Formula, Symmetry, Case, Functional, V/N [Å3/atom]
CoxCr1−xSi (x = 0.25), "P2_13, #198", statistically disordered mixed crystal, DFT (r2SCAN), 11.8
rhombohedral Sc13Ni6In intermetallic, "R-3m, #166", -, DFT (r2SCAN), 19.2
tetragonal Li4NI, "P4/nmm, #129", -, PBEsol+D3(BJ), 18.5
Ca2MnAl3, P63/mmc, -, DFT (r2SCAN), 21.0